Simulation summary

r²SCAN run on LN-type zinc tin trioxide finished: Frohlich constant for electrons = 1.19, conduction-band polaron binding energy = 75 meV, electron polaron mass = 0.28 m0, Fröhlich polaron coupling constant for holes = 4.73, hole-polaron binding energy Eb = 314 meV, polaron mass for holes = 13 m0
r²SCAN run on Pb6CdSe7 in I4/mmm finished: lowest q = 0 optical phonon frequency ν_opt (minus sign if imaginary) = -52.57 cm⁻¹
r²SCAN+rVV10 run on thorium tritelluride in P21/m, for T = 300 K finished: frequency at which the normalised accumulated lattice thermal conductivity for 100 nm crystallites reaches 50% = 35 cm⁻¹, frequency at which the normalised accumulated lattice thermal conductivity for 100 nm crystallites reaches 90% = 90 cm⁻¹
r²SCAN run on LuScO2 in R-3m finished: average partial charge on lutetium by Bader partitioning = 2.16 e, average partial charge on scandium by Bader partitioning = 0.81 e, average partial charge on oxygen by Bader partitioning = -1.49 e
r²SCAN run on NaCu3MnSe4 in P-43m finished: magnetization = 0.18 T, electron spin polarisation at εF = 100 %
r²SCAN run on Sc6AgC4 in Cmcm finished: mean Bader basin volume V_Bader of Sc = 10.8 Å^3, mean Bader basin volume V_Bader of Ag = 30.3 Å^3, mean Bader basin volume V_Bader of C = 18.8 Å^3
r²SCAN+rVV10 run on Hf3P2S3 in C2/m, non-spin-polarized finished: mean atomic volume = 20.7 A^3/atom
r²SCAN run on TaNbGaC in P-3m1 finished: ωp = 4.69 eV, Fermi velocity vF (rms) = 5.58 ×10⁵ m/s, ρλ = 13.7 ×10⁻¹⁶ Ω m², ħω_p,min = 2.69 eV, largest principal plasma frequency = 5.42 eV, resistivity–mean free path product along the best axis = 10.5 ×10⁻¹⁶ Ω m²
r²SCAN shifted to the HSE06 gap run on ScInF4 in C2/c finished: direct absorption onset at α = 1 μm⁻¹ = 4.03 eV, calculated absorption threshold measured from the band-gap energy = 0.36 eV, direct absorption onset at α = 10 μm⁻¹ = 4.47 eV, direct optical absorption coefficient α at λ = 589 nm = 0.00 per μm, ideal PCE at 0.5 μm absorber thickness (direct transitions only) = 0.0 %
r²SCAN run on AuPt5 in C2/m, under 16 GPa pressure finished: K0 = 334 GPa
GGA-PBEsol run on MgNiN(110) surface in P4/mmm, 13.2 Å slab (remark: doubtful) finished: largest on-site spin moment = 0.289 μ_B
r²SCAN run on BaPt2P3 in P21/c, for T = 600 K finished: frequency at which the normalised accumulated lattice thermal conductivity reaches 50% = 42 cm⁻¹, frequency at which the normalised accumulated lattice thermal conductivity reaches 90% = 148 cm⁻¹
PET-OMat-S+D3(BJ) (machine-learned potential) run on Mg4WTe3O16 in C2 finished: K0 = 134 GPa
r²SCAN+rVV10 run on FrPbCO3F(11-20) surface in P-6m2, 13.5 Å slab (remark: doubtful: the cells may differ in a second way, such as a distortion that only some of them made, so their differences needn't come from the stated change) finished: γ_surf = 0.34 J/m^2
r²SCAN run on In4AsP3 in Cm, keeping the In4SbP3 lattice finished: lowest q = 0 optical phonon frequency ν_opt (minus sign if imaginary) = 52.92 cm⁻¹
r²SCAN+rVV10 run on Ba2CaAg3Bi4 in P-4m2 finished: N(EF) including spin-orbit coupling = 0.15 per eV per atom
HSE run on α-quartz SiO2 in P3221, Ga on Si's site next to interstitial H finished: total spin moment for q = +1 = 1 μ_B, total spin moment for q = 0 = 0 μ_B, total spin moment for q = -2 = 0 μ_B
HSE06+D3 run on methane in I-43m, under 1.5 GPa pressure finished: calculated Eg = 9.79 eV
GGA-PBEsol run on LiTl2SbCl6 in C2/m, Ge substituting for Sb, 1 in 4 finished: substitution energy E_sub = 0.68 eV
r²SCAN and r²SCAN+rVV10 run on NdTeCl in P4/nmm finished: optical dielectric constant = 8.20, ionic dielectric constant = 8.17, refractive index (RI) = 2.86, refractive index anisotropy (Δn) = 0.301, electronic zero-frequency reflectivity R(0) = 0.233, αel = 13.7 Å³ per formula unit
r²SCAN run on CoGa2 in Cmcm finished: ρλ along the worst axis = 67.9 ×10⁻¹⁶ Ω m²
r²SCAN run on YbHfRh2 in P4/mmm finished: λ at the reflectance dip = 420 nm, dip reflectance = 35 %
r²SCAN run on Ag8Zn3CoSc4F28 in P-1 finished: shear elastic modulus = 22 GPa, Young modulus = 59 GPa
r²SCAN run on BaAu2AlGa in Pmm2, superlattice with a 1 + 1 repeat finished: mean atomic volume = 22.8 A^3/atom